DFT results

Compound, Space group, Functional, Remark, Result, observed
amorphous Si89Al11 oxynitride with 56% N, -, r2SCAN+rVV10, a learned potential made the glass, vibrational entropy at 300 K 1.36 k_B per atom; energy of zero-point motion 108 meV per atom, -
Ti2NbC, R-3m, DFT (r2SCAN), -, energy above hull (E_hull) 99 meV per atom; E_coh per atom 6.32 eV atom⁻¹; density of states at the Fermi energy 1.02 per eV per atom; unenhanced Sommerfeld coefficient γ 9.60 mJ/(mol K²); theoretical density 5.79 g/cc, -
TiCu4Au, F-43m, DFT (r2SCAN), -, energy above hull (E_hull) 5 meV per atom; E_coh per atom 4.10 eV atom⁻¹; density of states at the Fermi energy 0.78 per eV per atom; unenhanced Sommerfeld coefficient γ 10.98 mJ/(mol K²); theoretical density 10.58 g/cc; ΔE_f with SOC -0.166 eV atom⁻¹, -
La2PdCuZn4, Amm2, DFT (r2SCAN), -, energy above hull (E_hull) 16 meV per atom; E_coh per atom 3.19 eV atom⁻¹; density of states at the Fermi energy 0.40 per eV per atom; unenhanced Sommerfeld coefficient γ 7.44 mJ/(mol K²); theoretical density 7.57 g/cc, -
HfSbSe4, C2/m, r2SCAN+rVV10, -, energy above hull (E_hull) 48 meV per atom; E_coh per atom 4.23 eV atom⁻¹; density of states at the Fermi energy 0.33 per eV per atom; unenhanced Sommerfeld coefficient γ 4.68 mJ/(mol K²); theoretical density 6.48 g/cc; ΔE_f with SOC -0.845 eV atom⁻¹, -
K2TiS3, C2/c, r2SCAN+rVV10, -, C_v(50 K) 48.0 J/(mol K); C_v(100 K) 90.6 J/(mol K); C_v(200 K) 125.4 J/(mol K); C_v(298 K) 137.4 J/(mol K); C_v(600 K) 146.4 J/(mol K); C_v(1000 K) 148.2 J/(mol K), -
Sc4Sb3S, Cmmm, DFT (r2SCAN), -, energy above hull (E_hull) 57 meV per atom; E_coh per atom 4.65 eV atom⁻¹; density of states at the Fermi energy 0.30 per eV per atom; unenhanced Sommerfeld coefficient γ 5.60 mJ/(mol K²); theoretical density 5.09 g/cc; ΔE_f with SOC -1.315 eV atom⁻¹, -
InSe3, P1, r2SCAN+rVV10, -, C_v(50 K) 43.2 J/(mol K); C_v(100 K) 72.8 J/(mol K); C_v(200 K) 91.2 J/(mol K); C_v(298 K) 95.6 J/(mol K); C_v(600 K) 98.8 J/(mol K); C_v(1000 K) 99.2 J/(mol K), -
Mg2Ga2Te5, P-3m1, "a learned potential, harmonic, at constant volume, without any electrons' part, on a structure that the potential relaxed and DFT didn't", -, harmonic heat capacity at 298 K by a learned potential 215.1 J/(mol K), -
Gd3Ni6Ga2, Im-3m, r2SCAN+DMFT at 600 K with a fixed double counting, -, "proportion of states on the magnetic ions at the poorer edge of the DMFT band gap, defined as 0 if the gap is absent or set by a broad band 0.00 %; electronic heat capacity coefficient by DMFT 28 mJ/(mol K²)", -
TbScGe, I4/mmm, DFT (r2SCAN), -, S_vib(50 K) 12.6 J/(mol K); S_vib(100 K) 40.8 J/(mol K); S_vib(200 K) 84.0 J/(mol K); S_vib(298 K) 111.9 J/(mol K); S_vib(600 K) 163.2 J/(mol K); S_vib(1000 K) 201.0 J/(mol K), -
IrPtCuAl, F-43m, DFT (r2SCAN), -, energy above hull (E_hull) 71 meV per atom; E_coh per atom 5.65 eV atom⁻¹; density of states at the Fermi energy 0.33 per eV per atom; unenhanced Sommerfeld coefficient γ 3.08 mJ/(mol K²); theoretical density 14.8 g/cc; ΔE_f with SOC -0.555 eV atom⁻¹, -
BaSr4Zn, P4/mmm, DFT (r2SCAN), -, energy above hull (E_hull) 23 meV per atom; E_coh per atom 1.83 eV atom⁻¹; density of states at the Fermi energy 0.67 per eV per atom; unenhanced Sommerfeld coefficient γ 9.48 mJ/(mol K²); theoretical density 3.18 g/cc, -
Ti2FeCu, P4/mmm, DFT (r2SCAN), -, energy above hull (E_hull) 30 meV per atom; E_coh per atom 4.64 eV atom⁻¹; density of states at the Fermi energy 0.78 per eV per atom; unenhanced Sommerfeld coefficient γ 7.32 mJ/(mol K²); theoretical density 6.43 g/cc, -
LaAg2Zn3, Cmcm, DFT (r2SCAN), -, energy above hull (E_hull) 59 meV per atom; E_coh per atom 2.58 eV atom⁻¹; density of states at the Fermi energy 0.54 per eV per atom; unenhanced Sommerfeld coefficient γ 7.68 mJ/(mol K²); theoretical density 7.76 g/cc, -
MgTiZn2, Fm-3m, DFT (r2SCAN), -, energy above hull (E_hull) 100 meV per atom; E_coh per atom 2.45 eV atom⁻¹; density of states at the Fermi energy 0.40 per eV per atom; unenhanced Sommerfeld coefficient γ 3.76 mJ/(mol K²); theoretical density 5.31 g/cc, -
Ni3Pt2Cu3, Pmmm, DFT (r2SCAN), -, energy above hull (E_hull) 51 meV per atom; E_coh per atom 4.70 eV atom⁻¹; density of states at the Fermi energy 0.74 per eV per atom; unenhanced Sommerfeld coefficient γ 13.92 mJ/(mol K²); theoretical density 12.89 g/cc; ΔE_f with SOC -0.067 eV atom⁻¹, -
AgPdTeO6, P-31c, DFT (r2SCAN), -, energy above hull (E_hull) 4 meV per atom; E_coh per atom 3.56 eV atom⁻¹; density of states at the Fermi energy 0.32 per eV per atom; unenhanced Sommerfeld coefficient γ 6.66 mJ/(mol K²); theoretical density 6.60 g/cc; ΔE_f with SOC -0.633 eV atom⁻¹, -
LaAgAu2Ga2, P-3m1, DFT (r2SCAN), -, energy above hull (E_hull) 69 meV per atom; E_coh per atom 3.79 eV atom⁻¹; density of states at the Fermi energy 0.51 per eV per atom; unenhanced Sommerfeld coefficient γ 7.20 mJ/(mol K²); theoretical density 10.51 g/cc; ΔE_f with SOC -0.581 eV atom⁻¹, -
TmMoO4, C2/c, "hybrid HSE06, quasi-harmonic to first order, at constant pressure, with the electrons' part, if any", -, isobaric molar heat capacity at 300 K using the HSE06 hybrid functional 114.6 J/(mol K), -
Ba2Cu3Zn, Fmmm, DFT (r2SCAN), -, energy above hull (E_hull) 66 meV per atom; E_coh per atom 2.90 eV atom⁻¹; density of states at the Fermi energy 0.64 per eV per atom; unenhanced Sommerfeld coefficient γ 9.06 mJ/(mol K²); theoretical density 5.76 g/cc, -
Pd8Al21, -, DFT (r2SCAN), -, volume change relative to the constituent elements -0.810 %; formation energy relative to the pure elements -1569 kJ/mol; energy relative to competing phases -5.5 kJ/mol; tensile modulus 154 GPa; incompressibility 125 GPa; shear modulus 59 GPa, -
ZrNi12Al3, P4/mmm, DFT (r2SCAN), -, energy above hull (E_hull) 10 meV per atom; E_coh per atom 4.94 eV atom⁻¹; density of states at the Fermi energy 0.57 per eV per atom; unenhanced Sommerfeld coefficient γ 21.4 mJ/(mol K²); theoretical density 7.96 g/cc, -
Sr2Pd6AuSb, C2/m, DFT (r2SCAN), -, energy above hull (E_hull) 87 meV per atom; E_coh per atom 3.96 eV atom⁻¹; density of states at the Fermi energy 0.36 per eV per atom; unenhanced Sommerfeld coefficient γ 8.5 mJ/(mol K²); theoretical density 8.59 g/cc; ΔE_f with SOC -0.547 eV atom⁻¹, -
LaMo3(BO3)4, R32, r2SCAN+U, -, S_vib(50 K) 22 J/(mol K); S_vib(100 K) 80 J/(mol K); S_vib(200 K) 210 J/(mol K); S_vib(298 K) 322 J/(mol K); S_vib(600 K) 582 J/(mol K); S_vib(1000 K) 812 J/(mol K), -
Hf3Pt2AuZn3, P-62m, DFT (r2SCAN), -, energy above hull (E_hull) 0.0 meV per atom; E_coh per atom 5.02 eV atom⁻¹; density of states at the Fermi energy 0.59 per eV per atom; unenhanced Sommerfeld coefficient γ 12.42 mJ/(mol K²); theoretical density 14.11 g/cc; ΔE_f with SOC -0.783 eV atom⁻¹, -
γ-MoC, P-6m2, PBEsol+DMFT, -, γ_el 1.030 mJ/(mol K²), "MoC (phase not stated): Sommerfeld coefficient = 4.4 mJ/(mol K²) (nearly stoichiometric, composition closest to 1:1)"
AgInSiS4, I-4, DFT (r2SCAN), -, S_vib(50 K) 36.4 J/(mol K); S_vib(100 K) 84.7 J/(mol K); S_vib(200 K) 163.8 J/(mol K); S_vib(298 K) 221.2 J/(mol K); S_vib(600 K) 334.6 J/(mol K); S_vib(1000 K) 422.1 J/(mol K), -
RbNiCl3, P6_3/mmc, r2SCAN+U, -, C_v(50 K) 48.0 J/(mol K); C_v(100 K) 86.0 J/(mol K); C_v(200 K) 112.0 J/(mol K); C_v(298 K) 118.5 J/(mol K); C_v(600 K) 123.0 J/(mol K); C_v(1000 K) 124.0 J/(mol K), -
Mg2TiSnO6, R3, DFT (r2SCAN), -, S_vib(50 K) 4 J/(mol K); S_vib(100 K) 25 J/(mol K); S_vib(200 K) 90 J/(mol K); S_vib(298 K) 155 J/(mol K); S_vib(600 K) 303 J/(mol K); S_vib(1000 K) 423 J/(mol K), -
Nb3MoO8, Cm, DFT (r2SCAN), -, energy above hull (E_hull) 131 meV per atom; E_coh per atom 6.50 eV atom⁻¹; density of states at the Fermi energy 0.17 per eV per atom; unenhanced Sommerfeld coefficient γ 4.9 mJ/(mol K²); theoretical density 5.24 g/cc, -
W2Ir3Zn, P4/mmm, DFT (r2SCAN), -, energy above hull (E_hull) 3 meV per atom; E_coh per atom 6.78 eV atom⁻¹; density of states at the Fermi energy 0.42 per eV per atom; unenhanced Sommerfeld coefficient γ 5.88 mJ/(mol K²); theoretical density 19.29 g/cc; ΔE_f with SOC -0.306 eV atom⁻¹, -